Simulation summary

Calculations on p-type carriers in SrCuSbOSe2 (space group P2_1/m, monoclinic) with HSE06 with spin–orbit coupling yield a thermopower S with 1e+18 carriers/cm³ at 600 K of 729 μV K⁻¹, a thermopower S with 1e+19 carriers/cm³ at 600 K of 531 μV K⁻¹, a thermopower S with 1e+20 carriers/cm³ at 600 K of 333 μV K⁻¹ and a thermopower S with 1e+21 carriers/cm³ at 600 K of 142 μV K⁻¹.

Calculations on holes in HfO2 (space group P42/nmc) with r2SCAN with spin–orbit coupling yield a thermopower S with 1e+18 carriers/cm³ at 600 K of 874 μV K⁻¹, a thermopower S with 1e+19 carriers/cm³ at 600 K of 676 μV K⁻¹, a thermopower S with 1e+20 carriers/cm³ at 600 K of 478 μV K⁻¹ and a thermopower S with 1e+21 carriers/cm³ at 600 K of 282 μV K⁻¹.

With HSE06 with spin–orbit coupling, we obtain for p-type carriers in LiBaP (space group P6_3/mmc, hexagonal) a thermopower S with 1e+18 carriers/cm³ at 600 K of 576 μV K⁻¹, a thermopower S with 1e+19 carriers/cm³ at 600 K of 380 μV K⁻¹, a thermopower S with 1e+20 carriers/cm³ at 600 K of 203 μV K⁻¹ and a thermopower S with 1e+21 carriers/cm³ at 600 K of 83 μV K⁻¹.

With HSE06 with spin–orbit coupling, we obtain for p-type carriers in Zn2Al2S5 (space group P2_1, monoclinic) a thermopower S with 1e+18 carriers/cm³ at 600 K of 692 μV K⁻¹, a thermopower S with 1e+19 carriers/cm³ at 600 K of 494 μV K⁻¹, a thermopower S with 1e+20 carriers/cm³ at 600 K of 300 μV K⁻¹ and a thermopower S with 1e+21 carriers/cm³ at 600 K of 135 μV K⁻¹.

Calculations on electrons in UTiNb2O10 (space group Fddd) with HSE06 with spin–orbit coupling (remark: The electrons are so heavy that they may hop rather than move in bands, which the calculation assumes) yield a thermopower S with 1e+18 carriers/cm³ at 600 K of -824 μV K⁻¹, a thermopower S with 1e+19 carriers/cm³ at 600 K of -626 μV K⁻¹, a thermopower S with 1e+20 carriers/cm³ at 600 K of -427 μV K⁻¹ and a thermopower S with 1e+21 carriers/cm³ at 600 K of -226 μV K⁻¹.

Calculations on holes in Cd2TeS (space group I-42d) with r2SCAN with spin–orbit coupling yield a thermopower S with 1e+18 carriers/cm³ at 600 K of 596 μV K⁻¹, a thermopower S with 1e+19 carriers/cm³ at 600 K of 401 μV K⁻¹, a thermopower S with 1e+20 carriers/cm³ at 600 K of 224 μV K⁻¹ and a thermopower S with 1e+21 carriers/cm³ at 600 K of 91 μV K⁻¹.

With r2SCAN with spin–orbit coupling, we obtain for p-type carriers in barium zirconium borate (space group R-3c, rhombohedral) a thermopower S with 1e+18 carriers/cm³ at 600 K of 733 μV K⁻¹, a thermopower S with 1e+19 carriers/cm³ at 600 K of 535 μV K⁻¹, a thermopower S with 1e+20 carriers/cm³ at 600 K of 338 μV K⁻¹ and a thermopower S with 1e+21 carriers/cm³ at 600 K of 151 μV K⁻¹.

Calculations on electrons in the conduction band of Li2In2GeS6 (space group Cc, monoclinic) with r2SCAN with spin–orbit coupling yield a thermopower S with 1e+18 carriers/cm³ at 600 K of -484 μV K⁻¹, a thermopower S with 1e+19 carriers/cm³ at 600 K of -289 μV K⁻¹ and a thermopower S with 1e+20 carriers/cm³ at 600 K of -120 μV K⁻¹.

Calculations on electrons in the conduction band of calcium metatantalate (space group Pnma, orthorhombic) with HSE06 with spin–orbit coupling yield a thermopower S with 1e+18 carriers/cm³ at 600 K of -688 μV K⁻¹, a thermopower S with 1e+19 carriers/cm³ at 600 K of -490 μV K⁻¹, a thermopower S with 1e+20 carriers/cm³ at 600 K of -296 μV K⁻¹ and a thermopower S with 1e+21 carriers/cm³ at 600 K of -128 μV K⁻¹.

Calculations on electrons in the conduction band of molybdenum trioxide (space group Pna2_1, orthorhombic) with r2SCAN with spin–orbit coupling yield a thermopower S with 1e+18 carriers/cm³ at 600 K of -685 μV K⁻¹, a thermopower S with 1e+19 carriers/cm³ at 600 K of -487 μV K⁻¹, a thermopower S with 1e+20 carriers/cm³ at 600 K of -295 μV K⁻¹ and a thermopower S with 1e+21 carriers/cm³ at 600 K of -119 μV K⁻¹.

Calculations on electrons in the conduction band of rubidium aluminate (space group Fd-3m, cubic) with HSE06 with spin–orbit coupling yield a thermopower S with 1e+18 carriers/cm³ at 600 K of -462 μV K⁻¹, a thermopower S with 1e+19 carriers/cm³ at 600 K of -268 μV K⁻¹ and a thermopower S with 1e+20 carriers/cm³ at 600 K of -102 μV K⁻¹.

With r2SCAN with spin–orbit coupling, we obtain for electrons in the conduction band of BaSr3Bi4O12 (space group P1, triclinic) (remark: The undoped crystal's own electrons and holes change the coefficient by 10 μV/K or more up to 10¹⁸ per cm³ at 600 K and up to 10¹⁹ at 900 K, and the second set's often at heavier doping and lower temperature too. Those values hang on the gap, and on giving electrons and holes the same relaxation time. r2SCAN usually makes a gap too narrow. HSE06 gives these bands a gap of 0.96 eV) a thermopower S with 1e+18 carriers/cm³ at 600 K of -410 μV K⁻¹, a thermopower S with 1e+19 carriers/cm³ at 600 K of -297 μV K⁻¹, a thermopower S with 1e+20 carriers/cm³ at 600 K of -149 μV K⁻¹ and a thermopower S with 1e+21 carriers/cm³ at 600 K of -65 μV K⁻¹.

Calculations on electrons in the conduction band of CuBS2 (space group P2_1, monoclinic) with r2SCAN with spin–orbit coupling (remark: The undoped crystal's own electrons and holes change the coefficient by 10 μV/K or more up to 10¹⁸ per cm³ at 900 K, and the second set's often at heavier doping and lower temperature too. Those values hang on the gap, and on giving electrons and holes the same relaxation time. r2SCAN usually makes a gap too narrow. HSE06 gives these bands a gap of 1.96 eV) yield a thermopower S with 1e+18 carriers/cm³ at 600 K of -684 μV K⁻¹, a thermopower S with 1e+19 carriers/cm³ at 600 K of -486 μV K⁻¹, a thermopower S with 1e+20 carriers/cm³ at 600 K of -290 μV K⁻¹ and a thermopower S with 1e+21 carriers/cm³ at 600 K of -111 μV K⁻¹.

With HSE06 with spin–orbit coupling, we obtain for holes in MgGa2SnO6 (space group R3) a thermopower S with 1e+18 carriers/cm³ at 600 K of 825 μV K⁻¹, a thermopower S with 1e+19 carriers/cm³ at 600 K of 627 μV K⁻¹, a thermopower S with 1e+20 carriers/cm³ at 600 K of 429 μV K⁻¹ and a thermopower S with 1e+21 carriers/cm³ at 600 K of 236 μV K⁻¹.

Calculations on holes in PbZrO3 (space group R-3) with r2SCAN with spin–orbit coupling yield a thermopower S with 1e+18 carriers/cm³ at 600 K of 616 μV K⁻¹, a thermopower S with 1e+19 carriers/cm³ at 600 K of 419 μV K⁻¹, a thermopower S with 1e+20 carriers/cm³ at 600 K of 232 μV K⁻¹ and a thermopower S with 1e+21 carriers/cm³ at 600 K of 77 μV K⁻¹.

With HSE06 with spin–orbit coupling, we obtain for electrons in the conduction band of BaAu2F8 (space group I-4, tetragonal) (remark: The electrons are so heavy that they may hop rather than move in bands, which the calculation assumes) a thermopower S with 1e+18 carriers/cm³ at 600 K of -806 μV K⁻¹, a thermopower S with 1e+19 carriers/cm³ at 600 K of -608 μV K⁻¹, a thermopower S with 1e+20 carriers/cm³ at 600 K of -409 μV K⁻¹ and a thermopower S with 1e+21 carriers/cm³ at 600 K of -210 μV K⁻¹.

With r2SCAN with spin–orbit coupling, we obtain for p-type carriers in spinel cadmium thioaluminate a thermopower S with 1e+18 carriers/cm³ at 600 K of 756 μV K⁻¹, a thermopower S with 1e+19 carriers/cm³ at 600 K of 558 μV K⁻¹, a thermopower S with 1e+20 carriers/cm³ at 600 K of 360 μV K⁻¹ and a thermopower S with 1e+21 carriers/cm³ at 600 K of 164 μV K⁻¹.

Calculations on electrons in the conduction band of ZnAl2Se3S (space group P1, triclinic) with r2SCAN with spin–orbit coupling yield a thermopower S with 1e+18 carriers/cm³ at 600 K of -419 μV K⁻¹, a thermopower S with 1e+19 carriers/cm³ at 600 K of -230 μV K⁻¹ and a thermopower S with 1e+20 carriers/cm³ at 600 K of -109 μV K⁻¹.

With r2SCAN with spin–orbit coupling, we obtain for holes in Li2MgBr4 (space group Cmmm) a thermopower S with 1e+18 carriers/cm³ at 600 K of 747 μV K⁻¹, a thermopower S with 1e+19 carriers/cm³ at 600 K of 549 μV K⁻¹, a thermopower S with 1e+20 carriers/cm³ at 600 K of 352 μV K⁻¹ and a thermopower S with 1e+21 carriers/cm³ at 600 K of 166 μV K⁻¹.

With DFT-HSE06, we obtain for electrons in LiDyS2 (space group R-3m) a thermopower S with 1e+18 carriers/cm³ at 600 K of -599 μV K⁻¹, a thermopower S with 1e+19 carriers/cm³ at 600 K of -401 μV K⁻¹, a thermopower S with 1e+20 carriers/cm³ at 600 K of -211 μV K⁻¹ and a thermopower S with 1e+21 carriers/cm³ at 600 K of -69 μV K⁻¹.

With HSE06 with spin–orbit coupling, we obtain for p-type carriers in shirokshinite (KNaMg2Si4O10F2) (remark: The holes are so heavy that they may hop rather than move in bands, which the calculation assumes) a thermopower S with 1e+18 carriers/cm³ at 600 K of 797 μV K⁻¹, a thermopower S with 1e+19 carriers/cm³ at 600 K of 598 μV K⁻¹, a thermopower S with 1e+20 carriers/cm³ at 600 K of 400 μV K⁻¹ and a thermopower S with 1e+21 carriers/cm³ at 600 K of 203 μV K⁻¹.

Calculations on holes in HfTiS4 (space group P2/m) with HSE06 with spin–orbit coupling yield a thermopower S with 1e+18 carriers/cm³ at 600 K of 652 μV K⁻¹, a thermopower S with 1e+19 carriers/cm³ at 600 K of 454 μV K⁻¹, a thermopower S with 1e+20 carriers/cm³ at 600 K of 259 μV K⁻¹ and a thermopower S with 1e+21 carriers/cm³ at 600 K of 95 μV K⁻¹.

Calculations on p-type carriers in stannite Ag2CdSnSe4 with HSE06 with spin–orbit coupling yield a thermopower S with 1e+18 carriers/cm³ at 600 K of 598 μV K⁻¹, a thermopower S with 1e+19 carriers/cm³ at 600 K of 407 μV K⁻¹, a thermopower S with 1e+20 carriers/cm³ at 600 K of 231 μV K⁻¹ and a thermopower S with 1e+21 carriers/cm³ at 600 K of 106 μV K⁻¹.

Calculations on holes in HgGeSe (space group C2/m) with HSE06 with spin–orbit coupling yield a thermopower S with 1e+18 carriers/cm³ at 600 K of -29 μV K⁻¹, a thermopower S with 1e+19 carriers/cm³ at 600 K of -29 μV K⁻¹, a thermopower S with 1e+20 carriers/cm³ at 600 K of -25 μV K⁻¹ and a thermopower S with 1e+21 carriers/cm³ at 600 K of 14 μV K⁻¹.

Calculations on holes in ZrSi2O6 (space group C2/c) with HSE06 with spin–orbit coupling yield a thermopower S with 1e+18 carriers/cm³ at 600 K of 799 μV K⁻¹, a thermopower S with 1e+19 carriers/cm³ at 600 K of 601 μV K⁻¹, a thermopower S with 1e+20 carriers/cm³ at 600 K of 403 μV K⁻¹ and a thermopower S with 1e+21 carriers/cm³ at 600 K of 208 μV K⁻¹.

With HSE06 with spin–orbit coupling, we obtain for p-type carriers in SrHgO2 (space group R-3m, rhombohedral) a thermopower S with 1e+18 carriers/cm³ at 600 K of 738 μV K⁻¹, a thermopower S with 1e+19 carriers/cm³ at 600 K of 540 μV K⁻¹, a thermopower S with 1e+20 carriers/cm³ at 600 K of 349 μV K⁻¹ and a thermopower S with 1e+21 carriers/cm³ at 600 K of 191 μV K⁻¹.

Calculations on p-type carriers in silver hexafluorogermanate (space group P2_1/c, monoclinic) with HSE06 with spin–orbit coupling (remark: The holes are so heavy that they may hop rather than move in bands, which the calculation assumes) yield a thermopower S with 1e+18 carriers/cm³ at 600 K of 886 μV K⁻¹, a thermopower S with 1e+19 carriers/cm³ at 600 K of 688 μV K⁻¹, a thermopower S with 1e+20 carriers/cm³ at 600 K of 489 μV K⁻¹ and a thermopower S with 1e+21 carriers/cm³ at 600 K of 292 μV K⁻¹.

With HSE06 with spin–orbit coupling, we obtain for electrons in the conduction band of MgZn2O3 (space group Immm, orthorhombic) a thermopower S with 1e+18 carriers/cm³ at 600 K of -416 μV K⁻¹, a thermopower S with 1e+19 carriers/cm³ at 600 K of -224 μV K⁻¹ and a thermopower S with 1e+20 carriers/cm³ at 600 K of -76 μV K⁻¹.

Calculations on holes in BeGeAsP (space group I212121) with r2SCAN with spin–orbit coupling (remark: The undoped crystal's own electrons and holes change the coefficient by 10 μV/K or more up to 10¹⁸ per cm³ at 900 K, and the second set's often at heavier doping and lower temperature too. Those values hang on the gap, and on giving electrons and holes the same relaxation time. r2SCAN usually makes a gap too narrow. HSE06 gives these bands a gap of 1.32 eV) yield a thermopower S with 1e+18 carriers/cm³ at 600 K of 563 μV K⁻¹, a thermopower S with 1e+19 carriers/cm³ at 600 K of 368 μV K⁻¹, a thermopower S with 1e+20 carriers/cm³ at 600 K of 194 μV K⁻¹ and a thermopower S with 1e+21 carriers/cm³ at 600 K of 72 μV K⁻¹.

Calculations on electrons in the conduction band of CuInTiS4 (space group Imma, orthorhombic) with r2SCAN with spin–orbit coupling (remark: The undoped crystal's own electrons and holes change the coefficient by 10 μV/K or more up to 10¹⁹ per cm³ at 300 K, up to 10²⁰ at 600 K and up to 10²⁰ at 900 K, and the second set's often at heavier doping and lower temperature too. Those values, of which some even have their sign reversed, hang on the gap, and on giving electrons and holes the same relaxation time. r2SCAN can close a real gap. HSE06 gives these bands a gap of 0.58 eV) yield a thermopower S with 1e+18 carriers/cm³ at 600 K of 11 μV K⁻¹, a thermopower S with 1e+19 carriers/cm³ at 600 K of -12 μV K⁻¹, a thermopower S with 1e+20 carriers/cm³ at 600 K of -125 μV K⁻¹ and a thermopower S with 1e+21 carriers/cm³ at 600 K of -67 μV K⁻¹.

With r2SCAN with spin–orbit coupling, we obtain for electrons in the conduction band of CdSnAsP (space group R3m, rhombohedral) (remark: The undoped crystal's own electrons and holes change the coefficient by 10 μV/K or more up to 10¹⁹ per cm³ at 300 K, up to 10²⁰ at 600 K and up to 10²⁰ at 900 K, and the second set's often at heavier doping and lower temperature too. Those values hang on the overlap, and on giving electrons and holes the same relaxation time. r2SCAN can close a real gap. HSE06 gives these bands a gap of 0.05 eV) a thermopower S with 1e+18 carriers/cm³ at 600 K of -37 μV K⁻¹, a thermopower S with 1e+19 carriers/cm³ at 600 K of -47 μV K⁻¹, a thermopower S with 1e+20 carriers/cm³ at 600 K of -102 μV K⁻¹ and a thermopower S with 1e+21 carriers/cm³ at 600 K of -52 μV K⁻¹.

With HSE06 with spin–orbit coupling, we obtain for p-type carriers in C12H10Cl2HgN2O4 (space group P-1, triclinic) a thermopower S with 1e+18 carriers/cm³ at 600 K of 678 μV K⁻¹, a thermopower S with 1e+19 carriers/cm³ at 600 K of 479 μV K⁻¹, a thermopower S with 1e+20 carriers/cm³ at 600 K of 279 μV K⁻¹ and a thermopower S with 1e+21 carriers/cm³ at 600 K of 76 μV K⁻¹.